Simulation summary

CrTc$_2$O$_2$F$_7$ in #15
functional: r2SCAN+U
unit cell volume: 605.8 Å³
number of formula units Z: 4
volume per atom: 12.62 Å³

Pb$_2$AlNbO$_6$ in #123
functional: r2SCAN
unit cell volume (10 atoms): 122.1 Å³
volume per atom: 12.21 Å³